crystal; symmetry; system; functional; γ_surf [J m⁻²]
Cr3TeSe2; Cmcm; (130) surface; r²SCAN+rVV10; 0.69